Simulation summary

wurtz-stannite FeCu$_2$SiS$_4$, UUDD spin arrangement by PBEsol+U (remark: doubtful) => relative energy ΔE (FM start = 0) -11.52 meV per Fe atom